When cubic Ta₃Pb₄NaO₁₂ (Im3̄m) is calculated with HSE06, the cell volume V (Z = 2) is 542.8 Å³.